Calculated properties

We ran r²SCAN on lanthanum iridium tin germanide (La2Ir4SnGe3) (space group P-4m2, tetragonal) and found that its product of resistivity and electron mean free path along the least favourable axis is 41.7 ×10⁻¹⁶ Ω m².